DFT results

Mg2Cr8Ir4Pd9Ag (#6) by DFT (r2SCAN) => unit cell volume (Z = 1) 349.4 Å³